Computed values

Task: estimate the r2SCAN result for Ba2SbSnP (No. 11).
Answer: unit-cell edge length a 7.849 Å, unit-cell parameter b 4.627 Å, ρ 4.756 g/cm^3, average nearest-neighbor distance 2.848 Å, conventional-cell β 108.9 degrees and ⟨dNN⟩ for P 2.538 Å

Q: What does HSEsol give for gadolinium cuprate (Gd2CuO4) (No. 139)?
A: The unit-cell edge length a is 3.851 Å and the c-axis lattice parameter is 11.732 Å.
In experiments on it, a = 3.89, c = 11.85 Å (tetragonal).